Calculated properties

1. Br2CeSe2 [C2/m]: hybrid DFT (HSE06) calculated bandgap 1.4 eV
2. BiIrZr [F-43m]: DFT (r2SCAN) elastic constant C11 232 GPa, elastic constant C12 103 GPa, elastic constant C44 61.7 GPa
3. A15 Mo3Pt, Au dopant on a Pt site (Au_{Pt}), 1 out of 8: vdW-DF-cx (remark: doubtful: it includes the strain energy of another functional's geometry) substitution energy E_sub 1.0 eV
4. Sr4ZrN4 [P-1]: DFT (r2SCAN) m_e* at 29° from the (010) plane normal 0.34 m0, effective mass of electrons at an angle of 26° to [10−1] 0.42 m0, effective mass of electrons at an angle of 7° to [111] 0.53 m0